{"formula": "InGeSbTe4", "sg": "I-4m2, No. 119", "xc": "r2SCAN", "unit cell volume [Å³]": 436.3, "number of formula units Z": 2}
{"formula": "calcium europium iron silicide CaEuFe4Si4", "sg": "Cmmm, No. 65", "xc": "r2SCAN", "remark": "doubtful: it relaxed to a cell whose proportions differ from the given one's by over 8%", "unit cell volume (20 atoms) [Å³]": 317.6}
{"formula": "Fe6Si2B", "sg": "P-62m, No. 189", "xc": "r2SCAN", "unit cell volume (Z = 1) [Å³]": 96.21, "volume per atom [Å³]": 10.69}
{"formula": "sperrylite (platinum diarsenide)", "xc": "PBEsol", "unit cell volume (Z = 4) [Å³]": 214.5}
{"formula": "WSe2 (tungsten diselenide)", "sg": "R-3m, No. 166", "xc": "r2SCAN+rVV10", "unit cell volume (hexagonal axes) [Å³]": 184.1, "number of formula units Z": 3}
{"formula": "lithium strontium magnesium fluoride Li2SrMgF6", "sg": "R3, No. 146", "xc": "HSE06", "unit cell volume (hexagonal axes, 30 atoms) [Å³]": 353.7}
{"formula": "Ta5Al", "sg": "Cmmm", "xc": "r2SCAN+SOC", "unit cell volume (Z = 2) [Å³]": 211.4}
{"formula": "thallium cadmium titanium sulfide Tl2CdTiS4", "sg": "I-42m, No. 121", "xc": "r2SCAN", "unit cell volume (Z = 2) [Å³]": 402.8, "volume per atom [Å³]": 25.17}
{"formula": "Mg2SmMn9", "sg": "P63/mmc", "xc": "PBE", "unit cell volume [Å³]": 353.5, "number of atoms in the cell": 24, "volume per atom [Å³]": 14.73}
{"formula": "GeSiN2O", "sg": "Cm, No. 8", "xc": "PBE", "unit cell volume (20 atoms) [Å³]": 261.8, "volume per atom [Å³]": 13.09}
{"formula": "HfZr3O8", "sg": "P4/mmm", "xc": "MACE-MPA-0 (machine-learned potential)", "unit cell volume [Å³]": 135.6, "number of formula units Z": 1}
{"formula": "zirconium platinum germanide Zr4Pt7Ge6", "sg": "Im-3m, No. 229", "xc": "PET-OMat-S (machine-learned potential)", "unit cell volume (34 atoms) [Å³]": 587.1}
{"formula": "LiInSe2", "sg": "P-4m2", "xc": "LDA", "unit cell volume [Å³]": 99.48, "number of formula units Z": 1}
{"formula": "hafnium copper silicide Hf3Cu4Si4", "sg": "Immm, No. 71", "xc": "r2SCAN", "unit cell volume [Å³]": 319.2, "number of formula units Z": 2}
{"formula": "Zr-Fe-Ru compound Zr2FeRu", "sg": "P4/mmm, No. 123", "xc": "r2SCAN", "unit cell volume (4 atoms) [Å³]": 67.08, "volume per atom [Å³]": 16.77}
{"formula": "Mg3IrPd2Sn3", "sg": "P-62m", "xc": "r2SCAN", "unit cell volume [Å³]": 166.0, "number of formula units Z": 1, "volume per atom [Å³]": 18.44}